First-principles data

According to HSE06 + SOC, ordered Mg₀.₂Cd₀.₈Te (I4̄m2, no. 119) has a undoped Seebeck coefficient (900 K) of -607 μV/K. According to PET-OMAD-S+D3(BJ) (machine-learned potential), C₄H₁₀N₂S₄ (P2₁/c, no. 14) (under 8 GPa pressure) has a lowest optical phonon at the zone centre (negative if imaginary) of 50.22 cm⁻¹. According to PBEsol + SOC, In₃La₃NiPt₂ (P6̄2m, no. 189) has an electron phonon coupling lambda of 0.60, a three lowest branches share of lambda of 19 %, a superconducting temperature of 1.8 K, a superconducting temperature anisotropic of 2.0 K, a superconducting temperature by McMillan's formula of 2.0 K and a superconducting temperature by Allen and Dynes formula of 2.1 K. At the r²SCAN shifted to the HSE06 gap level, GaLi₂O₄Tl (I4̄2m, no. 121) shows a calculated onset above band gap of 0.04 eV, an onset of direct absorption at 10 per μm of 3.25 eV, a direct absorption at 589 nm of 0.00 per μm and an efficiency of an ideal solar cell 0.5 μm thick by direct absorption of 10.0 %. According to r²SCAN+rVV10, Cs₂Li₂Te₄Zr (C222, no. 21) has an energy above hull of 0.0 meV/atom, a cohesive energy of 3.55 eV/atom, a density of 4.36 g/cm³ and a formation energy with spin-orbit coupling of -1.237 eV/atom. According to r²SCAN+rVV10 shifted to the HSE06 gap, PtSe2F (P-1) has a refractive index at 589 nm (at 32° from c) of 3.64, a refractive index at 589 nm (at 30° from b) of 4.80 and a refractive index at 589 nm (at 26° from a) of 4.81. According to r²SCAN+rVV10, the 119Sn Mössbauer spectrum of Ge₅SnTe₇ (Cmc2₁, no. 36) has an isomer shift against CaSnO3 or SnO2 (Sn) of 3.12 mm/s, a quadrupole splitting (Sn) of -0.65 mm/s, a field gradient Vzz (Sn) of 7.50 ×10²¹ V/m² and a field gradient's asymmetry (Sn) of 0.55. According to r²SCAN with HSE06 band edges, Li on Ca's site in Ca3WO6 (R-3) has a transition level above valence band (0/-1) of 1.59 eV and a transition level below conduction band (0/-1) of 3.28 eV. At the r2SCAN level, a SbTi/amorphous alumina gate stack (remark: a learned potential made the glass) shows a work function of the parted electrode of 4.083 eV and a unrelaxed work of separation of 0.682 J/m².